DFT results

r2SCAN meta-GGA run on VPd₂ [#71] finished: bare plasma frequency ω_pl = 3.68 eV, rms electron group velocity at E_F = 3.46 ×10⁵ m/s, product of electrical resistivity ρ and carrier mean free path λ = 14.0 ×10⁻¹⁶ Ω m², min. plasma freq. = 3.21 eV, max. plasma freq. = 4.11 eV, product of bulk resistivity and mean free path (ρ_0λ) along the optimal axis = 13.1 ×10⁻¹⁶ Ω m²
r2SCAN meta-GGA run on Ba₂Zn₅Ge₃ [#72] finished: bare plasma frequency ω_pl = 3.24 eV, rms electron group velocity at E_F = 5.20 ×10⁵ m/s, product of electrical resistivity ρ and carrier mean free path λ = 27.7 ×10⁻¹⁶ Ω m², min. plasma freq. = 2.68 eV, max. plasma freq. = 3.50 eV, product of bulk resistivity and mean free path (ρ_0λ) along the optimal axis = 23.8 ×10⁻¹⁶ Ω m²
r2SCAN meta-GGA run on BaAu₁₀Sb [#47] finished: bare plasma frequency ω_pl = 3.96 eV, rms electron group velocity at E_F = 6.29 ×10⁵ m/s, product of electrical resistivity ρ and carrier mean free path λ = 21.0 ×10⁻¹⁶ Ω m², min. plasma freq. = 3.55 eV, max. plasma freq. = 4.56 eV, product of bulk resistivity and mean free path (ρ_0λ) along the optimal axis = 16.1 ×10⁻¹⁶ Ω m²
r2SCAN meta-GGA run on Ti₄C₂As [#63] finished: bare plasma frequency ω_pl = 2.71 eV, rms electron group velocity at E_F = 3.10 ×10⁵ m/s, product of electrical resistivity ρ and carrier mean free path λ = 22.0 ×10⁻¹⁶ Ω m², min. plasma freq. = 2.18 eV, max. plasma freq. = 3.37 eV, product of bulk resistivity and mean free path (ρ_0λ) along the optimal axis = 14.2 ×10⁻¹⁶ Ω m²
r2SCAN meta-GGA run on Pt₅SnSi [#123] finished: bare plasma frequency ω_pl = 2.81 eV, rms electron group velocity at E_F = 6.01 ×10⁵ m/s, product of electrical resistivity ρ and carrier mean free path λ = 40.5 ×10⁻¹⁶ Ω m², min. plasma freq. = 2.62 eV, max. plasma freq. = 3.17 eV, product of bulk resistivity and mean free path (ρ_0λ) along the optimal axis = 33.1 ×10⁻¹⁶ Ω m²
r2SCAN meta-GGA run on Nb₃Rh₃Pd₂ [#71] finished: bare plasma frequency ω_pl = 4.66 eV, rms electron group velocity at E_F = 4.29 ×10⁵ m/s, product of electrical resistivity ρ and carrier mean free path λ = 10.6 ×10⁻¹⁶ Ω m², min. plasma freq. = 3.11 eV, max. plasma freq. = 5.31 eV, product of bulk resistivity and mean free path (ρ_0λ) along the optimal axis = 8.45 ×10⁻¹⁶ Ω m²
r2SCAN meta-GGA run on Pd3Au3Al [Cmmm] finished: bare plasma frequency ω_pl = 5.23 eV, rms electron group velocity at E_F = 8.06 ×10⁵ m/s, product of electrical resistivity ρ and carrier mean free path λ = 15.3 ×10⁻¹⁶ Ω m², min. plasma freq. = 5.01 eV, max. plasma freq. = 5.52 eV, product of bulk resistivity and mean free path (ρ_0λ) along the optimal axis = 13.8 ×10⁻¹⁶ Ω m²
r2SCAN meta-GGA run on MgZrGe [#62] finished: bare plasma frequency ω_pl = 2.58 eV, rms electron group velocity at E_F = 3.67 ×10⁵ m/s, product of electrical resistivity ρ and carrier mean free path λ = 29.5 ×10⁻¹⁶ Ω m², min. plasma freq. = 2.28 eV, max. plasma freq. = 2.76 eV, product of bulk resistivity and mean free path (ρ_0λ) along the optimal axis = 26.3 ×10⁻¹⁶ Ω m²
r2SCAN meta-GGA run on CuAuAl2 [Pmm2] finished: bare plasma frequency ω_pl = 6.30 eV, rms electron group velocity at E_F = 9.54 ×10⁵ m/s, product of electrical resistivity ρ and carrier mean free path λ = 12.5 ×10⁻¹⁶ Ω m², min. plasma freq. = 5.90 eV, max. plasma freq. = 6.75 eV, product of bulk resistivity and mean free path (ρ_0λ) along the optimal axis = 11.3 ×10⁻¹⁶ Ω m²
r2SCAN meta-GGA run on Pt₃Cu₂Ga [#65] finished: bare plasma frequency ω_pl = 6.19 eV, rms electron group velocity at E_F = 8.00 ×10⁵ m/s, product of electrical resistivity ρ and carrier mean free path λ = 10.8 ×10⁻¹⁶ Ω m², min. plasma freq. = 5.39 eV, max. plasma freq. = 6.97 eV, product of bulk resistivity and mean free path (ρ_0λ) along the optimal axis = 9.15 ×10⁻¹⁶ Ω m²
r2SCAN meta-GGA run on YNiSi [#109] finished: bare plasma frequency ω_pl = 4.10 eV, rms electron group velocity at E_F = 4.35 ×10⁵ m/s, product of electrical resistivity ρ and carrier mean free path λ = 13.2 ×10⁻¹⁶ Ω m², min. plasma freq. = 3.92 eV, max. plasma freq. = 4.18 eV, product of bulk resistivity and mean free path (ρ_0λ) along the optimal axis = 11.9 ×10⁻¹⁶ Ω m²
r2SCAN meta-GGA run on La₂PdSi₃ [#69] finished: bare plasma frequency ω_pl = 2.59 eV, rms electron group velocity at E_F = 2.93 ×10⁵ m/s, product of electrical resistivity ρ and carrier mean free path λ = 23.8 ×10⁻¹⁶ Ω m², min. plasma freq. = 2.47 eV, max. plasma freq. = 2.75 eV, product of bulk resistivity and mean free path (ρ_0λ) along the optimal axis = 20.8 ×10⁻¹⁶ Ω m²